Computed values

When B2 rhodium aluminide is calculated with SevenNet-l3i5 (machine-learned potential), the conventional cell volume (Z = 1) is 27.16 Å³.